formula  method  remark  result
glassy Si0.51B0.25Zr0.24O1.272N0.402  r2SCAN+rVV10  a learned potential made the glass  harmonic heat capacity at 100 K 0.214 J/g·K; harmonic heat capacity at 150 K 0.342 J/g·K; harmonic heat capacity at 200 K 0.451 J/g·K; harmonic heat capacity at 250 K 0.543 J/g·K; harmonic heat capacity at 300 K 0.619 J/g·K; harmonic heat capacity at 400 K 0.733 J/g·K
glassy 96.9HfO2·3.1Y2O3  r2SCAN+rVV10  a learned potential made the glass  harmonic heat capacity at 100 K 0.117 J/g·K; harmonic heat capacity at 150 K 0.173 J/g·K; harmonic heat capacity at 200 K 0.217 J/g·K; harmonic heat capacity at 250 K 0.251 J/g·K; harmonic heat capacity at 300 K 0.275 J/g·K; harmonic heat capacity at 400 K 0.306 J/g·K
glassy Si38N27H35 (mass density 2.098 g cm⁻³)  r2SCAN+rVV10  a learned potential made the glass  harmonic heat capacity at 100 K 0.255 J/g·K; harmonic heat capacity at 150 K 0.423 J/g·K; harmonic heat capacity at 200 K 0.582 J/g·K; harmonic heat capacity at 250 K 0.726 J/g·K; harmonic heat capacity at 300 K 0.851 J/g·K; harmonic heat capacity at 400 K 1.04 J/g·K
amorphous Co50Fe21Si17Nb12  r²SCAN  a learned potential made the glass  harmonic heat capacity at 500 K 0.421 J/g·K; harmonic heat capacity at 600 K 0.426 J/g·K
amorphous Fe74B18Co5Nb2Cu1  r²SCAN  a learned potential made the glass; some cells are partly ordered  harmonic heat capacity at 100 K 0.230 J/g·K; harmonic heat capacity at 150 K 0.326 J/g·K; harmonic heat capacity at 200 K 0.384 J/g·K; harmonic heat capacity at 250 K 0.420 J/g·K; harmonic heat capacity at 300 K 0.443 J/g·K; harmonic heat capacity at 400 K 0.470 J/g·K
glassy Si49Se51  r2SCAN+rVV10  a learned potential made the glass  harmonic heat capacity at 500 K 0.437 J/g·K; harmonic heat capacity at 600 K 0.444 J/g·K
glassy 81.8TiO2·10.5Ta2O5·7.7BaO  r2SCAN+rVV10  a learned potential made the glass  harmonic heat capacity at 100 K 0.192 J/g·K; harmonic heat capacity at 150 K 0.300 J/g·K; harmonic heat capacity at 200 K 0.385 J/g·K; harmonic heat capacity at 250 K 0.450 J/g·K; harmonic heat capacity at 300 K 0.497 J/g·K; harmonic heat capacity at 400 K 0.560 J/g·K
glassy 53.3HfO2·24.4TiO2·11.1La2O3·11.1BaO  r2SCAN+rVV10  a learned potential made the glass  harmonic heat capacity at 500 K 0.378 J/g·K; harmonic heat capacity at 600 K 0.390 J/g·K
glassy 25.8Ta2O5·41.5HfO2·32.7GeO2  r2SCAN+rVV10  a learned potential made the glass  harmonic heat capacity at 100 K 0.135 J/g·K; harmonic heat capacity at 150 K 0.198 J/g·K; harmonic heat capacity at 200 K 0.247 J/g·K; harmonic heat capacity at 250 K 0.284 J/g·K; harmonic heat capacity at 300 K 0.313 J/g·K; harmonic heat capacity at 400 K 0.351 J/g·K
amorphous Hf60Sr35Sc5 oxide  r2SCAN+rVV10  a learned potential made the glass  harmonic heat capacity at 100 K 0.144 J/g·K; harmonic heat capacity at 150 K 0.207 J/g·K; harmonic heat capacity at 200 K 0.254 J/g·K; harmonic heat capacity at 250 K 0.288 J/g·K; harmonic heat capacity at 300 K 0.312 J/g·K; harmonic heat capacity at 400 K 0.342 J/g·K
glassy Ge50Si8Se42  r2SCAN+rVV10  a learned potential made the glass  harmonic heat capacity at 100 K 0.225 J/g·K; harmonic heat capacity at 150 K 0.275 J/g·K; harmonic heat capacity at 200 K 0.301 J/g·K; harmonic heat capacity at 250 K 0.316 J/g·K; harmonic heat capacity at 300 K 0.325 J/g·K; harmonic heat capacity at 400 K 0.334 J/g·K
melt-quenched amorphous Ni60Fe13Cr5Si10B12  r²SCAN  a learned potential made the glass  harmonic heat capacity at 500 K 0.482 J/g·K; harmonic heat capacity at 600 K 0.490 J/g·K
glassy 56.5SiO2·30.5CaO·13Al2O3  r2SCAN+rVV10  a learned potential made the glass  harmonic heat capacity at 500 K 0.939 J/g·K; harmonic heat capacity at 600 K 0.991 J/g·K
amorphous N55Si45 at 2.805 g/cm³  r2SCAN+rVV10  a learned potential made the glass  harmonic heat capacity at 100 K 0.161 J/g·K; harmonic heat capacity at 150 K 0.320 J/g·K; harmonic heat capacity at 200 K 0.470 J/g·K; harmonic heat capacity at 250 K 0.600 J/g·K; harmonic heat capacity at 300 K 0.709 J/g·K; harmonic heat capacity at 400 K 0.867 J/g·K
glassy Si0.62Al0.38O1.551N0.172  r2SCAN+rVV10  a learned potential made the glass  harmonic heat capacity at 500 K 0.985 J/g·K; harmonic heat capacity at 600 K 1.05 J/g·K
amorphous Sb49Te51  r2SCAN+rVV10  a learned potential made the glass  harmonic heat capacity at 100 K 0.170 J/g·K; harmonic heat capacity at 150 K 0.185 J/g·K; harmonic heat capacity at 200 K 0.191 J/g·K; harmonic heat capacity at 250 K 0.194 J/g·K; harmonic heat capacity at 300 K 0.196 J/g·K; harmonic heat capacity at 400 K 0.198 J/g·K
melt-quenched amorphous Mo80Si20  r²SCAN  a learned potential made the glass  harmonic heat capacity at 100 K 0.168 J/g·K; harmonic heat capacity at 150 K 0.222 J/g·K; harmonic heat capacity at 200 K 0.251 J/g·K; harmonic heat capacity at 250 K 0.267 J/g·K; harmonic heat capacity at 300 K 0.277 J/g·K; harmonic heat capacity at 400 K 0.287 J/g·K
melt-quenched amorphous Fe55Co34B11  r²SCAN  a learned potential made the glass  harmonic heat capacity at 100 K 0.235 J/g·K; harmonic heat capacity at 150 K 0.327 J/g·K; harmonic heat capacity at 200 K 0.378 J/g·K; harmonic heat capacity at 250 K 0.408 J/g·K; harmonic heat capacity at 300 K 0.427 J/g·K; harmonic heat capacity at 400 K 0.449 J/g·K
melt-quenched amorphous Co45Fe29B26  r²SCAN  a learned potential made the glass  harmonic heat capacity at 100 K 0.224 J/g·K; harmonic heat capacity at 150 K 0.327 J/g·K; harmonic heat capacity at 200 K 0.392 J/g·K; harmonic heat capacity at 250 K 0.434 J/g·K; harmonic heat capacity at 300 K 0.463 J/g·K; harmonic heat capacity at 400 K 0.496 J/g·K
glassy 70In2O3·30Ga2O3  r2SCAN+rVV10  a learned potential made the glass  harmonic heat capacity at 100 K 0.174 J/g·K; harmonic heat capacity at 150 K 0.253 J/g·K; harmonic heat capacity at 200 K 0.313 J/g·K; harmonic heat capacity at 250 K 0.357 J/g·K; harmonic heat capacity at 300 K 0.388 J/g·K; harmonic heat capacity at 400 K 0.428 J/g·K
glassy B0.53Mg0.47O0.784N0.32  r2SCAN+rVV10  a learned potential made the glass  harmonic heat capacity at 100 K 0.303 J/g·K; harmonic heat capacity at 150 K 0.496 J/g·K; harmonic heat capacity at 200 K 0.660 J/g·K; harmonic heat capacity at 250 K 0.795 J/g·K; harmonic heat capacity at 300 K 0.906 J/g·K; harmonic heat capacity at 400 K 1.07 J/g·K
amorphous La50Lu50 oxynitride with 13% N  r2SCAN+rVV10  a learned potential made the glass  harmonic heat capacity at 500 K 0.313 J/g·K; harmonic heat capacity at 600 K 0.320 J/g·K
amorphous Ge24As10Sb8Te58  r2SCAN+rVV10  a learned potential made the glass  harmonic heat capacity at 500 K 0.227 J/g·K; harmonic heat capacity at 600 K 0.228 J/g·K
amorphous Ta58Ga19Ti16Nb7 oxide  r2SCAN+rVV10  a learned potential made the glass  harmonic heat capacity at 100 K 0.149 J/g·K; harmonic heat capacity at 150 K 0.221 J/g·K; harmonic heat capacity at 200 K 0.277 J/g·K; harmonic heat capacity at 250 K 0.320 J/g·K; harmonic heat capacity at 300 K 0.352 J/g·K; harmonic heat capacity at 400 K 0.395 J/g·K